{"compound": "MoPt2", "space_group": "Immm", "method": "PBEsol+DMFT", "linear specific heat coefficient γ [mJ/(mol K²)]": 4.701}
{"compound": "Ba2MoO4", "space_group": "I4/mmm", "method": "PBEsol+DMFT", "linear specific heat coefficient γ [mJ/(mol K²)]": 13.958}
{"compound": "Fe4TiSc", "space_group": "F-43m, #216", "method": "PBEsol+DMFT", "linear specific heat coefficient γ [mJ/(mol K²)]": 45.882}
{"compound": "Pd4Co5", "space_group": "I4/mmm, #139", "method": "PBEsol+DMFT", "linear specific heat coefficient γ [mJ/(mol K²)]": 288.54}
{"compound": "AgIrTi4", "space_group": "P4/mmm, #123", "method": "PBEsol+DMFT", "linear specific heat coefficient γ [mJ/(mol K²)]": 8.820}
{"compound": "W3Fe5B8", "space_group": "C2, #5", "method": "PBEsol+DMFT", "linear specific heat coefficient γ [mJ/(mol K²)]": 137.66}
{"compound": "PdPt2Ni5", "space_group": "Cmmm", "method": "PBEsol+DMFT", "linear specific heat coefficient γ [mJ/(mol K²)]": 80.00}
{"compound": "MnAsSe", "space_group": "P21/c, #14", "method": "PBEsol+DMFT", "linear specific heat coefficient γ [mJ/(mol K²)]": 11.169}
{"compound": "AlCoCr6", "space_group": "P4/mmm, #123", "method": "PBEsol+DMFT", "linear specific heat coefficient γ [mJ/(mol K²)]": 57.096}
{"compound": "Co3Ni", "space_group": "Pm-3m, #221", "system": "on the lattice of MoCo3", "method": "PBEsol+DMFT", "linear specific heat coefficient γ [mJ/(mol K²)]": 103.48}
{"compound": "ZnIr4Co", "space_group": "P4/mmm, #123", "method": "PBEsol+DMFT", "linear specific heat coefficient γ [mJ/(mol K²)]": 26.508}
{"compound": "Zr2Ti2Se7Te", "space_group": "Pm, #6", "method": "PBEsol+DMFT", "linear specific heat coefficient γ [mJ/(mol K²)]": 3.53}